Computed values

Q: What does PBEsol give for SnZnLi$_{2}$STe$_{3}$ (space group Cm)?
A: The electron effective mass is 0.22 m₀.

Task: estimate the r2SCAN+rVV10 result for CaI$_{2}$ (space group P-3m1).
Answer: electron effective mass 0.76 m₀

Task: estimate the r2SCAN+rVV10 result for Sn$_{2}$TiS$_{6}$ (space group P-31m).
Answer: electron effective mass 0.54 m₀

Q: What does r2SCAN+rVV10 give for B4N2PAs (space group Pmm2) (remark: doubtful: the gap is so narrow that the bands may be inverted)?
A: The electron effective mass is 0.27 m₀.

Task: estimate the rVV10 result for C$_{3}$H$_{6}$N$_{8}$ (space group P-1) (at 4 GPa).
Answer: electron effective mass 4.12 m₀

Q: What does rVV10 give for GeBi$_{2}$Te$_{4}$ (space group R-3m)?
A: The electron effective mass is 0.12 m₀.

Task: estimate the r2SCAN result for BiSn$_{2}$LaO$_{6}$ (space group R-3) (+1.5% uniaxial strain along [11-20], other dimensions held).
Answer: electron effective mass 0.80 m₀

Task: estimate the r2SCAN+rVV10 result for ZrSe$_{3}$ (space group P2$_{1}$/m).
Answer: electron effective mass 0.40 m₀

Q: What does r2SCAN+U+rVV10 give for Ga$_{2}$MnBr$_{2}$Cl$_{6}$ (space group C2/m)?
A: The electron effective mass is 0.60 m₀.

Task: estimate the r2SCAN+U result for FeLaO$_{4}$ (space group I4$_{1}$/amd).
Answer: electron effective mass 2.30 m₀

Task: estimate the optPBE-vdW result for Sr$_{3}$NF$_{3}$ (space group Pm-3m).
Answer: electron effective mass 0.39 m₀

Q: What does rev-vdW-DF2 give for AuPS$_{2}$ (space group Pm)?
A: The electron effective mass is 0.35 m₀.

Task: estimate the r2SCAN result for LaPrZr2O7 (space group Imma, No. 74).
Answer: electron effective mass 1.00 m₀

Task: estimate the r2SCAN result for Er-211 (Er211).
Answer: electron effective mass 13.00 m₀

Task: estimate the r2SCAN+rVV10 result for ScHgCl$_{3}$ (space group R-3).
Answer: electron effective mass 4.10 m₀

Q: What does r2SCAN+rVV10 give for RbEu2I5 (space group P21/c)?
A: The electron effective mass is 1.50 m₀.

Q: What does rVV10 give for C$_{5}$H$_{5}$Cl$_{3}$Ti (space group P2$_{1}$/m) (remark: doubtful)?
A: The electron effective mass is 3.96 m₀.

Task: estimate the LMBJ result for SrCsAs (space group P4/nmm).
Answer: electron effective mass 0.31 m₀

Q: What does PBEsol give for AgLuFr$_{2}$I$_{5}$Br (space group I4mm)?
A: The electron effective mass is 0.22 m₀.

Task: estimate the mBEEF result for Sn$_{2}$ZrSSe$_{5}$ (space group P3m1).
Answer: electron effective mass 0.48 m₀

Task: estimate the r2SCAN+rVV10 result for C11H14O8 (space group P21).
Answer: electron effective mass 5.80 m₀

Q: What does r2SCAN+rVV10 give for C$_{10}$H$_{9}$Cl$_{2}$NO$_{3}$ (space group P-1)?
A: The electron effective mass is 4.40 m₀.

Task: estimate the r2SCAN+rVV10 result for DySm$_{2}$Cs$_{3}$Se$_{6}$ (space group C2/m).
Answer: electron effective mass 0.47 m₀

Q: What does TASK give for LuScAs2O8 (space group I-4m2)?
A: The electron effective mass is 0.78 m₀.